Task: estimate the r2SCAN+rVV10 result for amorphous arsenic-antimony-sulfur (28 at.% As, 32 at.% Sb and 40 at.% S) (remark: a learned potential made the glass; this method failed its lab check; its conductivities tend to be low).
Answer: thermal conductivity at 600 K from Allen-Feldman theory 0.176 W/mK